Computed values

Q: What does r2SCAN give for Li<sub>2</sub>BiSbSe<sub>4</sub> (P2/m)?
A: The magnitude of the Sb quadrupole coupling constant is 20.5 MHz and the highest Sb NQR frequency is 6.09 MHz.

Task: estimate the r2SCAN result for Ca<sub>2</sub>Au<sub>6</sub>Al<sub>3</sub> (R-3c).
Answer: magnitude of the Al quadrupole coupling constant 6.82 MHz and highest Al NQR frequency 1.82 MHz

Q: What does r2SCAN give for In<sub>2</sub>Ga<sub>4</sub>Al (Cmmm)?
A: The magnitude of the Al quadrupole coupling constant is 0.799 MHz and the highest Al NQR frequency is 0.212 MHz.

Task: estimate the r2SCAN result for La<sub>2</sub>Zn<sub>3</sub>GaGe<sub>4</sub> (P-4m2).
Answer: magnitude of the Ga quadrupole coupling constant 26.2 MHz and highest Ga NQR frequency 13.1 MHz

Task: estimate the r2SCAN+rVV10 result for CsLiO (Cmce).
Answer: magnitude of the Li quadrupole coupling constant 0.538 MHz, highest Li NQR frequency 0.271 MHz, V<sub>zz</sub>(O) 3.01 ×10²¹ V/m², electric field gradient asymmetry η at the oxygen nucleus 0.07, magnitude of the O quadrupole coupling constant 1.87 MHz and highest O NQR frequency 0.559 MHz

Task: estimate the r2SCAN+rVV10 result for YSeBr (Pmmn).
Answer: magnitude of the Br quadrupole coupling constant 67.6 MHz and highest Br NQR frequency 34.5 MHz

Task: estimate the r2SCAN result for BaSr<sub>2</sub>In<sub>4</sub> (Immm).
Answer: magnitude of the Sr quadrupole coupling constant 14.9 MHz and highest Sr NQR frequency 2.42 MHz

Task: estimate the r2SCAN result for Ti<sub>6</sub>TaIn (R-3m).
Answer: magnitude of the In quadrupole coupling constant 13.5 MHz and highest In NQR frequency 2.25 MHz

Task: estimate the r2SCAN result for Na<sub>2</sub>Cu<sub>2</sub>ThS<sub>4</sub> (C2/m).
Answer: magnitude of the Cu quadrupole coupling constant 6.45 MHz, highest Cu NQR frequency 3.28 MHz, V<sub>zz</sub>(Th) 10.5 ×10²¹ V/m², electric field gradient asymmetry η at the thorium nucleus 0.30, magnitude of the Th quadrupole coupling constant 786 MHz and highest Th NQR frequency 232 MHz

Q: What does r2SCAN give for W<sub>2</sub>Fe<sub>5</sub>SiB<sub>2</sub> (P4/mbm)?
A: The magnitude of the B quadrupole coupling constant is 0.101 MHz and the highest B NQR frequency is 0.058 MHz.

Q: What does r2SCAN give for Au<sub>7</sub>GeBi<sub>2</sub> (P-4m2)?
A: The magnitude of the Bi quadrupole coupling constant is 133 MHz and the highest Bi NQR frequency is 22.0 MHz.

Q: What does r2SCAN give for Ti<sub>2</sub>TaBi (P4/mmm)?
A: The magnitude of the Ta quadrupole coupling constant is 2405 MHz, the highest Ta NQR frequency is 515 MHz, the V<sub>zz</sub>(Bi) is 2.57 ×10²¹ V/m², the electric field gradient asymmetry η at the bismuth nucleus is 0.00, the magnitude of the Bi quadrupole coupling constant is 26.2 MHz and the highest Bi NQR frequency is 4.37 MHz.

Task: estimate the r2SCAN+rVV10 result for SrSbS<sub>3</sub> (C2/m).
Answer: magnitude of the Sb quadrupole coupling constant 250 MHz and highest Sb NQR frequency 72.6 MHz

Task: estimate the r2SCAN result for Sc<sub>6</sub>Mg<sub>2</sub>Co (Amm2).
Answer: magnitude of the Co quadrupole coupling constant 58.8 MHz and highest Co NQR frequency 12.5 MHz

Q: What does r2SCAN+rVV10 give for C<sub>16</sub>H<sub>2</sub>Br<sub>2</sub>F<sub>10</sub>N<sub>4</sub> (P-1)?
A: The magnitude of the Br quadrupole coupling constant is 595 MHz and the highest Br NQR frequency is 300 MHz.

Q: What does r2SCAN+U give for SrBiMn<sub>2</sub>O<sub>6</sub> (I4mm)?
A: The magnitude of the Bi quadrupole coupling constant is 285 MHz, the highest Bi NQR frequency is 47.6 MHz, the V<sub>zz</sub>(Mn) is 0.74 ×10²¹ V/m², the electric field gradient asymmetry η at the manganese nucleus is 0.56, the magnitude of the Mn quadrupole coupling constant is 5.94 MHz and the highest Mn NQR frequency is 1.69 MHz.